At the PBEsol level, GeV₂Te₄ (I4̄m2, tetragonal) (remark: another spin order may be lower) shows a net magnetic moment of 4.00 μB per formula unit.